Simulation summary

Within HSE06, Zr2V2CN3 (Cmmm) is found to have a unit cell volume of 169.8 Å³ and a number of formula units Z of 2.
CaCuIn2 (Cmcm) was studied in r²SCAN, where its volume of the unit cell (Z = 4) equals 354.1 Å³.
Ge2BiP3 (Pnma) was studied in r2SCANh, where its unit cell volume (Z = 4) equals 592.3 Å³.
cubic K2SnBr6 (Fm-3m) was studied in PET-MAD-S 1.6 (machine-learned potential), where its cell volume V (Z = 4) equals 1190 Å³.